Simulation summary

Crystal & Space group & Functional & Remark & Bulk over shear modulus & Longitudinal sound speed [km/s] & Transverse sound speed [km/s] & Mean sound speed [km/s] & Debye temperature [K] & Minimum lattice thermal conductivity [W/(m K)] \\
\hline
Tm5Si2Sb2 & Cmce & r2SCAN & metallic, and in good metals electrons carry most of the heat & 1.59 & 3.85 & 2.25 & 2.49 & 255 & 0.55 \\
Ba$_2$Sr$_2$Sb$_3$ & C2/m, #12 & r2SCAN+rVV10 & - & 1.97 & 3.19 & 1.75 & 1.96 & 169 & 0.32 \\
PdPt6Cu & Fm-3m & r2SCAN & metallic, and in good metals electrons carry most of the heat & 3.27 & 4.33 & 2.02 & 2.27 & 275 & 0.77 \\
Sc$_3$CoIn$_2$ & P4/mmm, #123 & r2SCAN & metallic, and in good metals electrons carry most of the heat & 1.77 & 4.92 & 2.79 & 3.11 & 340 & 0.79 \\
Zr$_2$NiZn$_6$ & P$\bar{3}$m1, #164 & r2SCAN & metallic, and in good metals electrons carry most of the heat & 2.70 & 4.84 & 2.41 & 2.70 & 324 & 0.87 \\
barium hexafluorotitanate & Fm$\bar{3}$m, #225 & r2SCAN & - & 2.98 & 4.80 & 2.31 & 2.60 & 275 & 0.66 \\
NbRu$_6$Ga$_5$ & Cmmm, #65 & r2SCAN & metallic, and in good metals electrons carry most of the heat & 2.20 & 5.99 & 3.18 & 3.56 & 441 & 1.2 \\
vanadium(III) oxybromide & Pmmn, #59 & r2SCAN+U+rVV10 & - & 1.59 & 4.26 & 2.49 & 2.76 & 314 & 0.75 \\
C14H14CuN4O8 & P-1 & r2SCAN+rVV10 & - & 2.50 & 4.22 & 2.16 & 2.41 & 349 & 1.1 \\
potassium hexafluoroniobate & P4$_2$/mcm, #132 & r2SCAN & - & 5.91 & 2.97 & 1.10 & 1.25 & 146 & 0.44 \\
Pr(SO4)(OH) & P21/c & r2SCAN & - & 2.42 & 5.44 & 2.81 & 3.15 & 412 & 1.2 \\
CaAgAuZn$_2$ & Imm2, #44 & r2SCAN & metallic, and in good metals electrons carry most of the heat & 4.34 & 3.41 & 1.43 & 1.62 & 178 & 0.48 \\